Calculated properties

DFT-PBEsol run on Y5P (C2/m) finished: volume of the conventional unit cell = 351.4 Å³, number of formula units Z = 2
LAK run on Al6N5P (P31m, trigonal) finished: unit cell volume (12 atoms) = 141.3 Å³, volume per atom = 11.78 Å³
r2SCAN+SOC run on LaPd2B2C (I4/mmm, tetragonal) finished: unit cell volume (12 atoms) = 161.4 Å³, volume per atom = 13.45 Å³
r2SCAN+rVV10 run on HfTe4Br6 (P-1, triclinic) finished: cell volume V (11 atoms) = 387.3 Å³, volume per atom = 35.21 Å³
DFT-HSE06 run on RbCaSbBr6 (P312, trigonal) finished: conventional cell volume = 364.4 Å³, number of formula units Z = 1
CHGNet 0.3.0 (machine-learned potential) run on germanium disulphide (P3_121, trigonal) finished: unit-cell volume (9 atoms) = 209.5 Å³, volume per atom = 23.28 Å³
DFT-PBEsol run on BaAl2TiO6 (P4/mmm, tetragonal) finished: conventional cell volume = 102.1 Å³, number of formula units Z = 1
DFT-r2SCAN run on LaZn2As2 (P-3m1, trigonal) finished: conventional cell volume (5 atoms) = 110.0 Å³, volume per atom = 22.01 Å³
DFT-PBEsol run on wurtzite indium monoarsenide finished: unit-cell volume (4 atoms) = 113.0 Å³, volume per atom = 28.25 Å³
DFT (LDA) run on cubic trisodium antimonide finished: cell volume V = 390.0 Å³, number of formula units Z = 4, volume per atom = 24.37 Å³
DFT-PBE run on Er3MnCo5 (R-3, rhombohedral) finished: unit cell volume (hexagonal axes, Z = 6) = 875.9 Å³
PBEsol+D3 run on BeBrCl (Ima2, orthorhombic) finished: cell volume (Z = 4) = 277.3 Å³, volume per atom = 23.11 Å³
DFT-r2SCAN run on Zn6PAs3 (R-3m, rhombohedral) finished: volume of the unit cell (hexagonal axes) = 586.1 Å³, number of formula units Z = 3
r2SCAN+U run on BaTm2NiO5 (Pnma, orthorhombic) finished: volume of the unit cell = 472.3 Å³, number of atoms in the cell = 36
DFT-PBEsol run on ScMnFeCoC (Pmmm, orthorhombic) finished: volume of the unit cell = 55.12 Å³, number of atoms in the cell = 5
BLYP run on gadolinium orthovanadate (I4_1/amd, tetragonal) finished: unit cell volume = 347.3 Å³, number of atoms in the cell = 24
optB86b-vdW run on siderite (iron(II) carbonate) (R-3c, rhombohedral) finished: unit cell volume (hexagonal axes, 30 atoms) = 287.7 Å³
DFT-r2SCAN run on Y2Ag2Zn15 (R-3m, rhombohedral) finished: conventional cell volume (hexagonal axes, 57 atoms) = 901.2 Å³
DFT-r2SCAN run on NiCu6Sn (Pmmn, orthorhombic) finished: unit-cell volume (Z = 6) = 610.6 Å³, volume per atom = 12.72 Å³
r2SCAN+U run on Ca2AgNi2V2O8(AsO4) (P2_1/c, monoclinic) finished: unit-cell volume (Z = 4) = 996.8 Å³
DFT-PBEsol run on BeHgZnS3 (P3m1, trigonal) finished: unit cell volume = 115.9 Å³, number of atoms in the cell = 6
PET-OMat-S+D3(BJ) (machine-learned potential) run on MgSn3O4 (I4mm, tetragonal) finished: cell volume (Z = 2) = 273.8 Å³
DFT-PBEsol run on ScNiLiAl (F-43m, cubic) finished: unit-cell volume = 228.8 Å³, number of formula units Z = 4
SCAN run on Ba3GaTe4I (I4/mcm, tetragonal) finished: unit cell volume (Z = 4) = 1348 Å³